ZnGa9As9S (R3m) / r2SCAN+rVV10 / net moment per formula unit 0.00 μB
Dion–Jacobson RbBiNb2O7 / DFT-HSE06 / net moment 0.00 μB/formula unit
Li6SrLa4V8O24 (P2) / DFT-r2SCAN / magnetic moment 0.00 μB/formula unit
Bi4Se3S3 (Pmc21) / r2SCAN+D4 / total magnetic moment 0.00 μB/formula unit
Y4RuCd (F-43m) / DFT-r2SCAN / magnetic moment per formula unit 0.00 μB
Mg3Cd3Zn2S8 (R3m) / r2SCAN+rVV10 / net moment 0.00 μB per formula unit
CaCN2 (R-3m) / DFT-r2SCAN / magnetic moment 0.00 μB/formula unit
Li3Cu2Al5S10 (P21) / DFT-r2SCAN / net moment 0.00 μB per formula unit
sodium fluoroborate (NaBF4) (C2221) / DFT-PBE / total magnetic moment 0.00 μB/formula unit
Cs2NaFeBr6 (Fm-3m) / DFT-r2SCAN (remark: not the ground state) / magnetic moment 5.0 μB per formula unit
Na2Th3Ge3 (P63/mcm) / r2SCAN+rVV10 / magnetic moment 0.00 μB per formula unit
ScOF (I41md) / DFT-r2SCAN / total magnetic moment 0.00 μB/formula unit
Mg2GePBr5 (P3m1) / r2SCAN+rVV10 / magnetic moment 0.00 μB per formula unit
BeAl2SiO6 (Pmna) / DFT-r2SCAN / magnetic moment per formula unit 0.00 μB
rubidium tantalate (RbTaO3) (R-3) / r2SCAN+rVV10 / net moment 0.00 μB/formula unit
Zr4Cd2O (C2/m) / DFT-r2SCAN / net moment per formula unit 0.00 μB
LaPd2Ga (Cmcm) / DFT-r2SCAN / magnetic moment per formula unit 0.00 μB
AlCrF6 (Fm-3m) / r2SCAN+U+rVV10 / net moment 0.00 μB/formula unit
Na3LiDy4Pd24O32 (Imm2) / DFT-r2SCAN (remark: 4f moments left out) / net magnetic moment 0.00 μB per formula unit
FeBi2HfO6 (P21/c) / DFT-HSE06 (remark: other calculations of this phase find no net moment) / magnetic moment per formula unit 4.0 μB
Zr3Mo2Si3B (P63/mcm) / DFT-r2SCAN / magnetic moment 0.00 μB/formula unit
CoPt2 (C2/m) / DFT-r2SCAN / magnetic moment 2.77 μB per formula unit
Rb4Ti3F13 (I-4) / r2SCAN+U (remark: the magnetic order is undecided) / total magnetic moment 3.0 μB/formula unit
EuYBi (I4/mmm) / r2SCAN+rVV10 / magnetic moment 8.09 μB per formula unit
MgMn3CrO8 (Cm) / r2SCAN+U (remark: the magnetic order is undecided) / net moment per formula unit 0.00 μB
BaAgP (P63/mmc) / DFT-r2SCAN / total magnetic moment per formula unit 0.00 μB
La2RuAu (Amm2) / DFT-r2SCAN / magnetic moment 0.00 μB/formula unit
zinc(II) selenide (ZnSe) (P-3m1) / DFT-r2SCAN / magnetic moment per formula unit 0.00 μB
Ba2LaRuO6 (R-3) / DFT-HSE06 / total magnetic moment per formula unit 0.00 μB
Ag2RhCu (P4mm) / DFT-HSE06 (remark: another spin order may be lower) / magnetic moment per formula unit 0.87 μB
D03 FeCo3 / WC / magnetic moment per formula unit 7.87 μB
AgZn3GaS5 (P1) / DFT-HSE06 / magnetic moment 0.00 μB/formula unit